First-principles data

Formula & Symmetry & Theory & Result \\
\hline
CsRbTe & F-43m & DFT-PBEsol & effective mass of electrons 0.31 m₀ \\
NiFeSe4 & C2/m & r²SCAN+rVV10 & layer exfoliation energy 26.4 meV/Å^2; exfoliation energy 94 meV atom⁻¹; monolayer DOS at E_F 0.33 per eV per atom; monolayer work function 5.28 eV; single-layer total magnetization 1.77 μB per formula unit \\
MnSnS2 & R-3m & DFT-r2SCAN & B_0 61 GPa \\
α-terbium sesquisulfide & - & DFT-r2SCAN & energy offset between the first and second valence bands 0.23 eV \\